## ScPb2TaO6 (Pmm2)
LAK results
unit cell volume (Z = 1): 143.0 Å³